Computed values

At the r2SCAN+SOC level, Ti₅NbRu₆ (No. 71) shows a unit-cell volume (24 atoms) of 351.6 Å³ and a volume per atom of 14.65 Å³. At the r2SCAN+D3(BJ) level, AgHS (No. 39) shows a unit-cell volume (12 atoms) of 217.2 Å³ and a volume per atom of 18.10 Å³. According to HSE06+D3, Tl3PS4 (Pnma) has a unit-cell volume (32 atoms) of 823.0 Å³ and a volume per atom of 25.72 Å³. At the DFT (r2SCAN) level, KGa₂Mo₆N₉ (No. 174) shows a unit-cell volume of 216.7 Å³ and a number of atoms in the cell of 18. According to DFT-PBE, Rb₈EuTe₅ (No. 82) has a unit-cell volume of 1490 Å³ and a number of formula units Z of 2. According to DFT (r2SCAN), Ba₄Hg₂P (No. 123) has a unit-cell volume of 259.8 Å³ and a number of formula units Z of 1. According to SevenNet-0 (machine-learned potential), MgZr₃Ir₂NiAlGa (No. 6) has a unit-cell volume of 157.9 Å³ and a number of atoms in the cell of 9. At the DFT (r2SCAN) level, CuScTcS₄ (No. 44) shows a unit-cell volume of 517.7 Å³ and a number of formula units Z of 4. According to r2SCAN+rVV10, Ru₂Sn₃Pb (No. 42) has a unit-cell volume of 476.7 Å³, a number of formula units Z of 4 and a volume per atom of 19.86 Å³. According to DFT (r2SCAN), PaUTc2 (Fm-3m) has a unit-cell volume (16 atoms) of 317.4 Å³. At the DFT (LDA) level, Kr (krypton) (No. 225) shows a unit-cell volume (4 atoms) of 151.3 Å³. According to DFT (r2SCAN), SrCu₄Ga₂ (No. 140) has a unit-cell volume of 452.8 Å³ and a number of atoms in the cell of 28. At the EAM (force field) level, Ta₅W₂ (No. 12) shows a unit-cell volume of 242.3 Å³ and a number of atoms in the cell of 14. According to DFT-PBEsol, Pa₂OsAs (No. 166) has a unit-cell volume (hexagonal axes, 12 atoms) of 273.6 Å³. According to DFT (r2SCAN), Sr₅Ru₃H₁₆ (No. 44) has a unit-cell volume of 1757 Å³ and a number of atoms in the cell of 144. According to DFT-PBEsol, α′-CoFe has a unit-cell volume (2 atoms) of 22.00 Å³. According to optB88-vdW, C54 TiSi2 (Fddd) has a unit-cell volume of 347.2 Å³, a number of atoms in the cell of 24 and a volume per atom of 14.47 Å³. At the SevenNet-l3i5 (machine-learned potential) level, ordered Sc₀.₆In₀.₄N (No. 12) shows a unit-cell volume (20 atoms) of 244.1 Å³ and a volume per atom of 12.21 Å³. According to DFT-PBEsol, CaZrSi₂ (No. 38) has a unit-cell volume (Z = 2) of 155.8 Å³. At the DFT-PBE level, GeSc₂S₂Te₂ (No. 119) shows a unit-cell volume of 348.2 Å³ and a number of atoms in the cell of 14. According to WC, orthorhombic iron tetraboride has a unit-cell volume (10 atoms) of 71.48 Å³. At the r2SCAN+rVV10 level, SnGe₂S₅ (No. 109) shows a unit-cell volume of 1574 Å³ and a number of atoms in the cell of 64. At the hybrid DFT (HSE06) level, Pb₄O₂SBr₂ (No. 12) shows a unit-cell volume of 476.1 Å³ and a number of formula units Z of 2. At the DFT (r2SCAN) level, Mg₃Y₃RhPd₂ (No. 189) shows a unit-cell volume of 192.3 Å³ and a number of atoms in the cell of 9.